Sn4Cu2Au, (0001) surface slab, thickness ≈ 9 Å, indices referred to the ordered cell, In substituted for the outermost Sn by HSE06 -> theoretical band-gap energy 0.00 eV
Sn2NiSrGe in I4mm, No. 107 by r2SCAN -> theoretical band-gap energy 0.00 eV
AgLi2Cl3 in Fdd2, No. 43 by HSE06 -> theoretical band-gap energy 4.66 eV
InSeH in P1, No. 1 by HSE06+D3(BJ) -> theoretical band-gap energy 2.40 eV
Mg9La2Ba in R-3m, No. 166 by r2SCAN -> theoretical band-gap energy 0.00 eV
Ga3Ag4 in R-3, No. 148 by r2SCAN -> theoretical band-gap energy 0.00 eV
In2Bi2AgAu3 in Pmmm, No. 47 by OFR2 -> theoretical band-gap energy 0.00 eV
KNaHgS2 in Cmme by HSE06 -> theoretical band-gap energy 3.09 eV
Pt2Rh2NiCo4 in C2/m, No. 12 by HSE06 -> theoretical band-gap energy 0.00 eV
RbMgCl3 in P63/mmc by r2SCAN+rVV10 -> theoretical band-gap energy 5.82 eV
K2NaY2As3O12 in I4_1/acd, No. 142 by HSE06 -> theoretical band-gap energy 5.51 eV
TiSi2C3 in Pmm2, No. 25 by HSE06 -> theoretical band-gap energy 2.07 eV
BiSbO2Se in Cmmm, No. 65, (001) biaxial strain, ε∥ = -2.25%, ε⊥ = 0 by B3PW91 -> theoretical band-gap energy 0.82 eV
PbSn3MgSe5 in Cm, No. 8 by HSE06 -> theoretical band-gap energy 0.43 eV
RhAcBr in R-3m, No. 166 by HSE06 -> theoretical band-gap energy 0.00 eV
URaSi2O8 in Cmcm, No. 63 by HSE06 -> theoretical band-gap energy 4.61 eV